trigonal PbHgS2 in P3m1, no. 156 by LDA → E_form -0.29 eV/atom
rhombohedral SrLa2PbO6 in R-3, no. 148 by r²SCAN → c13 35.91 GPa, c33 117.0 GPa, c44 33.52 GPa, isotropic Poisson ratio (VRH) 0.284, aggregate compressional wave velocity V_P 4.640 km s⁻¹, shear sound speed (polycrystalline) 2.550 km s⁻¹
InB3O6 in C2, holes by HSE06 + spin-orbit coupling → Seebeck coefficient at 900 K and a carrier concentration of 1e+18 cm⁻³ 795 uV/K, Seebeck coefficient at 900 K and a carrier concentration of 1e+19 cm⁻³ 597 uV/K, Seebeck coefficient at 900 K and a carrier concentration of 1e+20 cm⁻³ 399 uV/K, Seebeck coefficient at 900 K and a carrier concentration of 1e+21 cm⁻³ 210 uV/K
EuPb in P4/mmm by r²SCAN → magnetic moment 0.00 μB per atom
Ag2Al2TeS3 in C2 by r²SCAN (remark: signs depend on the cell's orientation) → electronic EO coefficient r32^el 1.03 pm/V, electronic EO coefficient r43^el 1.06 pm/V, electronic EO coefficient r52^el 0.87 pm/V, electronic EO coefficient r41^el 0.83 pm/V, electronic EO coefficient r63^el 0.91 pm/V, electronic EO coefficient r22^el 0.78 pm/V
tetragonal Sr2Pd3AgSb4 in P-4m2, no. 115 by r²SCAN → ρλ along the worst axis 29.9 ×10⁻¹⁶ Ω m²
tetragonal Mo2MnB2 in P4/mbm, no. 127 by r²SCAN → E_form -0.50 eV/atom
Ga2TeSe2 in Cc, electrons by HSE06 + spin-orbit coupling → Seebeck coefficient at 300 K and a carrier concentration of 1e+18 cm⁻³ -347 uV/K, Seebeck coefficient at 300 K and a carrier concentration of 1e+19 cm⁻³ -192 uV/K, Seebeck coefficient at 300 K and a carrier concentration of 1e+20 cm⁻³ -77 uV/K, Seebeck coefficient at 300 K and a carrier concentration of 1e+21 cm⁻³ -59 uV/K
cubic RbPd2H in Fd-3m, no. 227 by r²SCAN → r2SCAN E_g w/o SOC 0.59 eV
rhombohedral In5Al2As5P2 in R3m, no. 160 by HSE → theoretical E_gap 1.05 eV
rhombohedral Bi2Se2S in R-3m, no. 166, electrons by r²SCAN + spin-orbit coupling (remark: The undoped crystal's own electrons and holes change the coefficient by 10 μV/K or more up to 10¹⁸ per cm³ at 300 K, up to 10¹⁹ at 600 K and up to 10¹⁹ at 900 K, and the second set's often at heavier doping and lower temperature too. Those values hang on the gap, and on giving electrons and holes the same relaxation time. r2SCAN usually makes a gap too narrow. HSE06 gives these bands a gap of 0.13 eV) → max. power factor/τ (Seebeck magnitude ≥ 100 μV/K, T = 300 K) 1.5 ×10¹⁰ W/(m K² s), max. power factor/τ (Seebeck magnitude ≥ 100 μV/K, T = 600 K) 6.2 ×10¹⁰ W/(m K² s)
glassy Al25Si12.5O62.5 (at.%), Nb_Al defect, site average by HSE (remark: this method missed its lab check; a learned potential made the glass; HSE06 spreads holes too much in silica) → vertical defect level above E_v, charge state 0 to +1 2.30 eV, vertical charge transition level below the CBM, charge 0 to +1 3.44 eV, vertical defect level above E_v, charge state -1 to 0 3.05 eV, vertical charge transition level below the CBM, charge -1 to 0 2.68 eV